Computed values

[r²SCAN+rVV10] amorphous aluminum magnesium oxynitride (Al₀.₉₄Mg₀.₀₆O₀.₅₈₈N₀.₅₈₈) (remark: a learned potential made the glass): average Z*(Al) = 2.60 e, average Z*(Mg) = 1.99 e, average Z*(N) = -2.33 e, average Z*(O) = -2.03 e
[r²SCAN+rVV10] a-Ge22Si14Te12Se52 (at.%) (remark: a learned potential made the glass): average Z*(Ge) = 2.12 e, average Z*(Se) = -1.37 e, average Z*(Si) = 2.40 e, average Z*(Te) = -0.80 e
[r²SCAN+rVV10] amorphous Si73Ba21Y6 oxynitride with 60% N (remark: a learned potential made the glass): average Z*(Ba) = 2.71 e, average Z*(N) = -2.36 e, average Z*(O) = -2.02 e, average Z*(Si) = 3.06 e, average Z*(Y) = 3.53 e
[r²SCAN+rVV10] amorphous Sn60Zn40 oxide (remark: a learned potential made the glass): average Z*(O) = -2.08 e, average Z*(Sn) = 4.06 e, average Z*(Zn) = 2.22 e
[r²SCAN+rVV10] a-As41Se59 (at.%) (remark: a learned potential made the glass): average Z*(As) = 1.69 e, average Z*(Se) = -1.18 e
[r²SCAN+rVV10] amorphous Sn80Ga20 oxide (remark: a learned potential made the glass): average Z*(Ga) = 3.15 e, average Z*(O) = -2.07 e, average Z*(Sn) = 4.13 e
[r²SCAN+rVV10] a-SnO2–ZnO (62 mol% SnO2, 38 mol% ZnO) (remark: a learned potential made the glass): average Z*(O) = -2.06 e, average Z*(Sn) = 4.02 e, average Z*(Zn) = 2.23 e
[r²SCAN+rVV10] a-Si0.79Ca0.21O0.97N0.55 (remark: a learned potential made the glass): average Z*(Ca) = 2.42 e, average Z*(N) = -2.17 e, average Z*(O) = -1.84 e, average Z*(Si) = 3.14 e
[r²SCAN+rVV10] amorphous Si32As24Se44 (remark: a learned potential made the glass): average Z*(As) = -0.11 e, average Z*(Se) = -1.27 e, average Z*(Si) = 1.84 e
[r²SCAN+rVV10] a-ZnO–In2O3 (80.2 mol% ZnO, 19.8 mol% In2O3) (remark: a learned potential made the glass): average Z*(In) = 3.17 e, average Z*(O) = -2.11 e, average Z*(Zn) = 2.11 e
[r²SCAN+rVV10] a-ZrO2–HfO2 (64 mol% ZrO2, 36 mol% HfO2) (remark: a learned potential made the glass): average Z*(Hf) = 5.07 e, average Z*(O) = -2.55 e, average Z*(Zr) = 5.13 e
[r²SCAN+rVV10] a-(TiO2)0.39(SiO2)0.37(HfO2)0.24 (remark: a learned potential made the glass): average Z*(Hf) = 4.96 e, average Z*(O) = -2.16 e, average Z*(Si) = 3.74 e, average Z*(Ti) = 4.51 e
[r²SCAN+rVV10] amorphous Al70Zr24Si6 oxynitride with 50% N (remark: a learned potential made the glass): average Z*(Al) = 2.75 e, average Z*(N) = -2.63 e, average Z*(O) = -2.27 e, average Z*(Si) = 3.16 e, average Z*(Zr) = 4.58 e